First-principles data

Within hybrid DFT (HSE06), Pb2CdSnS4 (R3m) is found to have a crystal density of 6.584 g cm⁻³, a mean NN distance of 2.866 Å, an a-axis length of 4.104 Å, a length of lattice vector c of 40.13 Å and a mean bond length between the S site and its 6 nearest neighbours of 2.902 Å.
Zr8O2N3 (C2/m) was studied in DFT (r2SCAN), where its crystal density equals 6.92 g cm⁻³, its E_compound − E_competing phases equals 49 meV/atom, its crystal binding energy relative to isolated atoms equals 6.84 eV atom⁻¹ and its DOS at E_F equals 0.47 per eV per atom.
Within DFT (r2SCAN), YCrMoO6 (P1) is found to have a crystal density of 4.82 g cm⁻³ and a crystal binding energy relative to isolated atoms of 6.02 eV atom⁻¹.
Pd6B (C2/m) (no spin) was studied in DFT (r2SCAN), where its crystal density equals 10.99 g cm⁻³, its crystal binding energy relative to isolated atoms equals 4.60 eV atom⁻¹ and its DOS at E_F equals 0.509 per eV per atom.
Ca2Ge7O16 (P-4b2) was studied in DFT (r2SCAN), where its crystal density equals 4.66 g cm⁻³, its E_compound − E_competing phases equals 2 meV/atom and its crystal binding energy relative to isolated atoms equals 5.19 eV atom⁻¹.
LaIr5P2 (Immm) was studied in DFT (r2SCAN), where its crystal density equals 15.1 g cm⁻³.
Within DFT (r2SCAN), Ti6In2O (Fm-3m) is found to have a crystal density of 6.13 g cm⁻³, an E_compound − E_competing phases of 29 meV/atom and a crystal binding energy relative to isolated atoms of 4.78 eV atom⁻¹.
Dy2YPbB (P4/mmm) was studied in DFT (r2SCAN), where its crystal density equals 8.27 g cm⁻³, its E_compound − E_competing phases equals 39 meV/atom and its DOS at E_F equals 0.25 per eV per atom.
Within r²SCAN+rVV10, Y4ZnTe3 (Cmcm) is found to have a crystal density of 6.05 g cm⁻³, an E_compound − E_competing phases of 41 meV/atom, a crystal binding energy relative to isolated atoms of 4.59 eV atom⁻¹ and a DOS at E_F of 0.50 per eV per atom.
Within r²SCAN+U, Y11CrW12O48 (P2/m) is found to have a crystal density of 7.19 g cm⁻³ and an E_compound − E_competing phases of 75 meV/atom.
Within r²SCAN+U, Na9Fe4Mo5O24(PO4) (R3m) is found to have a crystal density of 3.75 g cm⁻³ and an E_compound − E_competing phases of 61 meV/atom.
CdS (Cmc21) was studied in DFT-PBEsol, where its crystal density equals 4.823 g cm⁻³, its mean NN distance equals 2.526 Å, its a-axis length equals 4.133 Å, its unit-cell parameter b equals 7.158 Å, its length of lattice vector c equals 6.725 Å and its mean bond length between the Cd site and its 4 nearest neighbours equals 2.528 Å. In experiments on CdS (P63mc), the density is 4.82 g/cm³ (300 K).
Ti3CrCo4Si4 (Pmc2_1) was studied in DFT (r2SCAN), where its crystal density equals 5.97 g cm⁻³, its E_compound − E_competing phases equals 8 meV/atom, its crystal binding energy relative to isolated atoms equals 5.25 eV atom⁻¹ and its DOS at E_F equals 0.50 per eV per atom.
Cs2NbO3F (I4mm) was studied in hybrid DFT (HSE06), where its crystal density equals 5.356 g cm⁻³, its mean NN distance equals 2.237 Å, its a-axis length equals 4.028 Å, its length of lattice vector c equals 16.27 Å and its mean bond length between the Cs site and its 9 nearest neighbours equals 3.109 Å.
non-crystalline Ta2O5-ZrO2-Al2O3 (molar ratio 57.6:30.5:11.9) was studied in r²SCAN+rVV10 (remark: a learned potential made the glass), where its volumetric mass density equals 6.88 g cm⁻³.
Li2Ag9Te2 (P-4m2) was studied in DFT (r2SCAN), where its crystal density equals 7.63 g cm⁻³, its crystal binding energy relative to isolated atoms equals 2.80 eV atom⁻¹ and its DOS at E_F equals 0.275 per eV per atom.
Within r²SCAN+rVV10, CsCe(BO3)(CO3) (Cc) is found to have a crystal density of 4.52 g cm⁻³.
YbZnIn (P6_3/mmc) was studied in DFT (r2SCAN), where its crystal density equals 8.62 g cm⁻³, its E_compound − E_competing phases equals 13 meV/atom, its crystal binding energy relative to isolated atoms equals 2.44 eV atom⁻¹ and its DOS at E_F equals 0.68 per eV per atom.
Within r²SCAN+rVV10, non-crystalline Se56Sb20As13S11 (remark: a learned potential made the glass) is found to have a volumetric mass density of 4.67 g cm⁻³.
amorphous W76Zr24 was studied in DFT (r2SCAN) (remark: a learned potential made the glass), where its mass per unit volume equals 14.91 g cm⁻³, its average CN equals 12.7, its average bond length equals 2.960 Å and its formation energy equals 0.329 eV atom⁻¹.
Nb12RhAu3 (Pmmm) was studied in DFT (r2SCAN), where its crystal density equals 10.7 g cm⁻³.
Within DFT (r2SCAN), Sc2WN4 (R-3) is found to have a crystal density of 5.35 g cm⁻³ and a crystal binding energy relative to isolated atoms of 6.40 eV atom⁻¹.
La5Ni2As (P2_1/c) was studied in DFT (r2SCAN), where its crystal density equals 6.77 g cm⁻³, its E_compound − E_competing phases equals 39 meV/atom, its crystal binding energy relative to isolated atoms equals 4.56 eV atom⁻¹ and its DOS at E_F equals 0.83 per eV per atom.
Within DFT-PBEsol, stannite copper iron tin sulfide (remark: not the ground state) is found to have a crystal density of 4.688 g cm⁻³, a mean NN distance of 2.281 Å, an a-axis length of 5.384 Å, a length of lattice vector c of 10.51 Å and a mean bond length between the Fe site and its 4 nearest neighbours of 2.246 Å. When it is measured, the density is 4.4 g/cm³ (stannite) and a = 5.443 Å (tetragonal (stannite)).
Within DFT (r2SCAN), Y4FeAg (C2/c) is found to have a crystal density of 5.41 g cm⁻³.
Tl2Ga2S3Se (R3m) was studied in r²SCAN+D3(BJ), where its crystal density equals 5.927 g cm⁻³, its mean NN distance equals 2.495 Å, its a-axis length equals 3.818 Å, its length of lattice vector c equals 48.17 Å and its mean bond length between the Tl site and its 4 nearest neighbours equals 2.630 Å.
Within DFT (r2SCAN), GdIrAl2 (Cmcm) is found to have a crystal density of 8.69 g cm⁻³, an E_compound − E_competing phases of 22 meV/atom, a crystal binding energy relative to isolated atoms of 5.47 eV atom⁻¹ and a DOS at E_F of 0.44 per eV per atom.
Within r²SCAN+rVV10, WMo2O7 (P2_1) is found to have a crystal density of 7.08 g cm⁻³, an E_compound − E_competing phases of 10 meV/atom, a crystal binding energy relative to isolated atoms of 6.25 eV atom⁻¹ and a DOS at E_F of 0.11 per eV per atom.
Within DFT (r2SCAN), a-Fe55B35Ta10 (remark: a learned potential made the glass) is found to have a mass per unit volume of 8.633 g cm⁻³ and a formation energy of -0.059 eV atom⁻¹.
Within DFT (r2SCAN), LaPb2 (I41/amd) is found to have a crystal density of 9.060 g cm⁻³, a mean NN distance of 3.167 Å, an a-axis length of 4.501 Å, a length of lattice vector c of 20.02 Å and a mean bond length between the Pb site and its 3 nearest neighbours of 3.005 Å.
cubic Laves phase cerium dialuminide was studied in DFT (r2SCAN), where its crystal density equals 5.05 g cm⁻³. Measurements on CeAl2 (Fd-3m) find a density of 4.924 g/cm³ (X-ray density).
Within r²SCAN+rVV10, LaBiTe (P4/nmm) is found to have a crystal density of 8.07 g cm⁻³, an E_compound − E_competing phases of -90 meV/atom, a crystal binding energy relative to isolated atoms of 4.50 eV atom⁻¹ and a DOS at E_F of 0.14 per eV per atom.